{"compound": "U-Pb compound UPb", "space_group": "I41/amd, #141", "method": "PET-OMat-S (machine-learned potential)", "cell volume V (8 atoms) [Å³]": 218.4, "volume per atom [Å³]": 27.30}
{"compound": "Ag-Cu-Al compound AgCu2Al", "space_group": "P-6m2, #187", "method": "EAM (force field)", "cell volume V (4 atoms) [Å³]": 58.52, "volume per atom [Å³]": 14.63}
{"compound": "Cl1 F1 N1 Ta1", "space_group": "C2/m, #12", "method": "r²SCAN+rVV10", "cell volume V (Z = 4) [Å³]": 307.0, "volume per atom [Å³]": 19.19}
{"compound": "Yb3PbC", "space_group": "Pm-3m", "method": "r²SCAN", "remark": "doubtful: two programs disagree under PBEsol", "cell volume V [Å³]": 120.0, "number of formula units Z": 1}
{"compound": "Pb2CGe", "space_group": "R3m", "method": "WC", "cell volume V (hexagonal axes, Z = 3) [Å³]": 306.8}
{"compound": "gallium chromium oxide Ga4Cr2O9", "space_group": "P-3c1, #165", "method": "r²SCAN+U", "cell volume V (Z = 2) [Å³]": 290.4, "volume per atom [Å³]": 9.680}
{"compound": "Ag4 C1 Ge1 S6", "space_group": "Cm, #8", "method": "GGA-PBE", "cell volume V [Å³]": 582.1, "number of formula units Z": 2}
{"compound": "calcium gallium silicide Ca2Ga3Si", "space_group": "Cm, #8", "method": "r²SCAN", "cell volume V [Å³]": 248.9, "number of atoms in the cell": 12}
{"compound": "cubic BaTiO3", "method": "GGA-PBE", "cell volume V [Å³]": 65.60, "number of formula units Z": 1, "volume per atom [Å³]": 13.12}
{"compound": "Sr-Ag-Al compound Sr2Ag6Al3", "space_group": "R-3c, #167", "method": "r²SCAN", "cell volume V (hexagonal axes) [Å³]": 1398, "number of formula units Z": 6, "volume per atom [Å³]": 21.18}
{"compound": "CsRbPtI6", "space_group": "F-43m", "method": "GGA-PBEsol", "cell volume V [Å³]": 1410, "number of formula units Z": 4}
{"compound": "strontium lithium nitride SrLiN", "space_group": "I4mm, #107", "method": "WC", "cell volume V (6 atoms) [Å³]": 94.00}
{"compound": "Y2RhAuAl4", "space_group": "Amm2", "method": "r²SCAN", "cell volume V [Å³]": 306.8, "number of atoms in the cell": 16}
{"compound": "chromium nickel silicide CrNi14Si", "space_group": "Pmmm, #47", "method": "r²SCAN", "cell volume V [Å³]": 171.2, "number of formula units Z": 1}
{"compound": "L12 Fe3Pt", "method": "MACE-MPA-0 (machine-learned potential)", "cell volume V (4 atoms) [Å³]": 52.37}
{"compound": "francium potassium palladium fluoride FrK2PdF5", "space_group": "P4/mbm, #127", "method": "r²SCAN", "cell volume V (Z = 2) [Å³]": 340.0, "volume per atom [Å³]": 18.89}
{"compound": "scandium indium nitride Sc3InN4", "space_group": "R-3m, #166", "method": "MACE-MPA-0 (machine-learned potential)", "cell volume V (hexagonal axes) [Å³]": 568.8, "number of formula units Z": 6, "volume per atom [Å³]": 11.85}
{"compound": "CV2", "space_group": "P-3m1", "method": "HISS", "cell volume V [Å³]": 30.90, "number of atoms in the cell": 3}
{"compound": "D03-ordered Fe3Co", "method": "MACE-MPA-0 (machine-learned potential)", "cell volume V [Å³]": 188.3, "number of atoms in the cell": 16}
{"compound": "Y-Sc-Ag compound YScAg4", "space_group": "P-1, #2", "method": "PET-OMat-S (machine-learned potential)", "cell volume V [Å³]": 122.1, "number of formula units Z": 1}
{"compound": "tetragonal BaMoO4", "method": "HSE06+D3", "cell volume V [Å³]": 390.7, "number of atoms in the cell": 24}
{"compound": "chromium niobium vanadium oxide CrNbVO6", "space_group": "P42nm, #102", "method": "r²SCAN", "cell volume V [Å³]": 188.1, "number of atoms in the cell": 18, "volume per atom [Å³]": 10.45}
{"compound": "MoRh3Al2", "space_group": "P4/mmm", "method": "r²SCAN", "cell volume V [Å³]": 81.74, "number of formula units Z": 1}
{"compound": "zinc indium gallium selenide ZnInGaSe4", "space_group": "I-4, #82", "method": "r²SCANh", "cell volume V [Å³]": 363.4, "number of formula units Z": 2}